Calculated properties

According to MACE-MPA-0 (machine-learned potential), Bi1 O3 Ti1 in R3m, #160 has a unit cell volume (hexagonal axes) of 196.8 Å³, a number of atoms in the cell of 15 and a volume per atom of 13.12 Å³.
According to r²SCAN, Na2PbCdCl6 in R3 has a cell volume V (hexagonal axes, Z = 3) of 798.0 Å³.